Calculated properties

Task: estimate the r2SCAN+rVV10 result for SnTe (Pnma) (remark: without LO-TO splitting).
Answer: highest phonon wavenumber at q = 0 (without LO–TO splitting) 149 1/cm

Q: What does r2SCAN+U give for SrMn(BO3)2 (R-3) (remark: without LO-TO splitting)?
A: The highest phonon wavenumber at q = 0 (without LO–TO splitting) is 1239 1/cm.

Q: What does r2SCAN give for ordered Mg₀.₁₂₅Zn₀.₈₇₅O (P3m1) (remark: signs depend on the cell's orientation)?
A: The optical-phonon contribution to the Pockels tensor element r33 is -0.04 pm/V, the optical-phonon contribution to the Pockels tensor element r13 is -0.37 pm/V, the optical-phonon contribution to the Pockels tensor element r51 is -0.10 pm/V and the optical-phonon contribution to the Pockels tensor element r22 is -0.12 pm/V.

Q: What does r2SCAN give for SrSbPO₆ (P312)?
A: The wavenumber of the lowest-lying optical phonon at the Brillouin zone centre (negative if imaginary) is 131.0 1/cm, the average electronic part of the relative permittivity is 3.189, the orientationally averaged refractive index in the long-wavelength limit is 1.786 and the linear birefringence (e-ray index minus o-ray index) is -0.159.